First-principles data

formula & symmetry & theory & result \\
\hline
FrKSnO3 & C2/c & DFT-r2SCAN & NN Sn–O separation 1.94 Å; NN K–O separation 2.65 Å; NN Fr–O separation 3.04 Å \\
C10H5Cl2NO2 & P-1 & r²SCAN+rVV10 & NN H–O separation 1.04 Å; NN C–H separation 1.08 Å; NN C–O separation 1.22 Å; NN C–N separation 1.32 Å; d$_{NN}$(C–C) 1.37 Å; NN C–Cl separation 1.72 Å \\
YMg$_2$Si$_2$ & P4/mmm & DFT-r2SCAN & d$_{NN}$(Si–Si) 2.28 Å; NN Mg–Si separation 2.72 Å; NN Y–Si separation 3.16 Å \\
Pd$_9$AuAl$_2$ & P4/mmm & DFT-r2SCAN & NN Pd–Al separation 2.69 Å; d$_{NN}$(Pd–Pd) 2.71 Å; NN Pd–Au separation 2.79 Å \\
Y$_2$FeIn$_8$ & P4/mmm & DFT-r2SCAN & NN Fe–In separation 2.73 Å; d$_{NN}$(In–In) 2.95 Å; NN Y–In separation 3.25 Å \\
TiCoIrGa & F-43m & DFT-r2SCAN & NN Co–Ga separation 2.60 Å; NN Ti–Co separation 2.60 Å; NN Ti–Ir separation 2.60 Å \\
Co$_2$CrAl & P4/mmm & DFT-r2SCAN & NN Co–Cr separation 2.43 Å; NN Co–Al separation 2.49 Å \\
Sr$_3$YIn$_4$ & P4/mmm & DFT-r2SCAN & NN Y–In separation 3.27 Å; NN Sr–In separation 3.49 Å \\
C16H30N2O4 & C2 & r²SCAN+rVV10 & NN H–N separation 1.01 Å; NN C–H separation 1.09 Å; NN C–O separation 1.23 Å \\
PbGd$_2$Br$_2$ & P-3m1 & r²SCAN+rVV10 & NN Gd–Br separation 3.00 Å; NN Pb–Gd separation 3.07 Å \\
Cs$_2$Fe(CO$_3$)$_2$ & C2/m & r²SCAN+U & NN C–O separation 1.29 Å; NN Fe–O separation 2.09 Å; NN Cs–O separation 2.96 Å \\
Nb$_3$Ru$_4$In & R-3m & DFT-r2SCAN & NN Nb–Ru separation 2.66 Å; NN Ru–In separation 2.78 Å \\